Simulation summary

Q: What does DFT-r2SCAN give for AuCdSb [F-43m]?
A: The unit cell volume (12 atoms) is 288.1 Å³.